crystal, symmetry, method, theoretical minimum direct energy gap less the fundamental gap with the dielectric-dependent range-separated hybrid DD-RSH-CAM [eV]
Ga19P7Se13, Cm, DD-RSH-CAM with spin-orbit coupling, 0.13
Cs2Te3, Cmc21, DD-RSH-CAM with spin-orbit coupling, 0.04
GaAl2F7, Pmc21, DD-RSH-CAM with spin-orbit coupling, 0.03
K2Zn3Se4, Ibam, DD-RSH-CAM with spin-orbit coupling, 0.05
Rb2In2B2P4O16(OH)2, P-1, DD-RSH-CAM with spin-orbit coupling, 0.02
monoclinic ScOF, P21/c, DD-RSH-CAM, 0.13
Ca2Pb3O8, R-3m, DD-RSH-CAM with spin-orbit coupling, 0.00
Ga2SiS, I-42d, DD-RSH-CAM with spin-orbit coupling, 0.18
Hg2SiSe4, I-42m, DD-RSH-CAM with spin-orbit coupling, 0.00
Sr4GeTe2, I-42d, DD-RSH-CAM with spin-orbit coupling, 0.05